First-principles data

- SiCl2 (Cmcm): r2SCAN+rVV10 volume of the unit cell (Z = 4) 343.7 Å³
- tetragonal Nb-Mo compound NbMo2 (I4/mmm): r²SCAN volume of the unit cell 98.15 Å³, number of formula units Z 2